Calculated properties

zinc-blende ZnSe (F-43m), -1% biaxial strain in the (110) plane by DFT (LDA) => elastic strain energy 2.065 meV per atom, mean in-plane normal stress in the tension-positive convention -1.335 GPa
AlCTiW (P-6m2), +0.5% uniaxial strain along [1-100] by PET-MAD-S 1.6 (machine-learned potential) => elastic strain energy 0.263 meV per atom, uniaxial stress σ (positive in tension) 1.315 GPa
Cd$_{3}$STe$_{3}$Zn (R3m), -3% biaxial strain in the (11-20) plane by DFT (r2SCAN) => elastic strain energy 13.51 meV per atom, mean in-plane normal stress in the tension-positive convention -2.322 GPa
LaO$_{4}$Y$_{2}$ (Cmcm), +1.5% biaxial strain in the (001) plane, other dimensions held by MACE-MPA-0 (machine-learned potential) => elastic strain energy 6.198 meV per atom, mean in-plane normal stress in the tension-positive convention 4.215 GPa
As$_{2}$BiY$_{3}$ (P-3m1), +1.6% biaxial strain in the (0001) plane by PET-OMat-S (machine-learned potential) => elastic strain energy 4.274 meV per atom, mean in-plane normal stress in the tension-positive convention 1.561 GPa
silica (C2), -0.75% uniaxial strain along [100] by DFT (r2SCAN) => elastic strain energy 0.188 meV per atom, uniaxial stress σ (positive in tension) -0.466 GPa
In4AlP4Sb (Imm2), +3% biaxial strain in the (001) plane, other dimensions held by PET-MAD-S 1.6 (machine-learned potential) => elastic strain energy 19.29 meV per atom, mean in-plane normal stress in the tension-positive convention 3.723 GPa
Cr7Ga3 (C2/m), +4.5% uniaxial strain along [010], other dimensions held by MACE-MPA-0 (machine-learned potential) => elastic strain energy 16.50 meV per atom, uniaxial stress σ (positive in tension) 8.665 GPa
C$_{2}$N$_{4}$Si (Pn-3m), +3.6% biaxial strain in the (111) plane by hybrid DFT (HSE06) (remark: doubtful: two programs disagree under PBEsol) => elastic strain energy 5.334 meV per atom
AgGa$_{2}$NaTe$_{4}$ (I-4), -2.25% biaxial strain in the (001) plane, other dimensions held by PET-OMat-S (machine-learned potential) => elastic strain energy 7.990 meV per atom, mean in-plane normal stress in the tension-positive convention -1.777 GPa
Hg$_{3}$MgSe$_{3}$Te (P3m1), +3% biaxial strain in the (11-20) plane by MS0 => elastic strain energy 11.46 meV per atom, mean in-plane normal stress in the tension-positive convention 2.122 GPa
Co$_{5}$W (Cmmm), +2.4% biaxial strain in the (001) plane, other dimensions held by MACE-MPA-0 (machine-learned potential) => elastic strain energy 18.67 meV per atom, mean in-plane normal stress in the tension-positive convention 10.19 GPa